DFT results

We ran r2SCAN+SOC on holes in Ti2GeO6 (space group Ibam) (remark: The holes are so heavy that they may hop rather than move in bands, which the calculation assumes) and found that its Seebeck coefficient at 600 K (doping 1e+18 per cm³) is 820 μV/K, its Seebeck coefficient at 600 K (doping 1e+19 per cm³) is 621 μV/K, its Seebeck coefficient at 600 K (doping 1e+20 per cm³) is 423 μV/K and its Seebeck coefficient at 600 K (doping 1e+21 per cm³) is 226 μV/K.

We ran HSE06+SOC on conduction electrons in La₂Be₂O₅ (space group C2/c, No. 15) and found that its Seebeck coefficient at 600 K (doping 1e+18 per cm³) is -729 μV/K, its Seebeck coefficient at 600 K (doping 1e+19 per cm³) is -531 μV/K, its Seebeck coefficient at 600 K (doping 1e+20 per cm³) is -333 μV/K and its Seebeck coefficient at 600 K (doping 1e+21 per cm³) is -141 μV/K.

We ran r2SCAN+SOC on p-type conduction in InGa₂AlS₆ (space group C2/c, No. 15) and found that its Seebeck coefficient at 600 K (doping 1e+18 per cm³) is 735 μV/K, its Seebeck coefficient at 600 K (doping 1e+19 per cm³) is 537 μV/K, its Seebeck coefficient at 600 K (doping 1e+20 per cm³) is 339 μV/K and its Seebeck coefficient at 600 K (doping 1e+21 per cm³) is 140 μV/K.

We ran r2SCAN+SOC on conduction electrons in Ba₃CaGe₂O₈ (space group P3̄m1, No. 164) and found that its Seebeck coefficient at 600 K (doping 1e+18 per cm³) is -472 μV/K, its Seebeck coefficient at 600 K (doping 1e+19 per cm³) is -277 μV/K and its Seebeck coefficient at 600 K (doping 1e+20 per cm³) is -109 μV/K.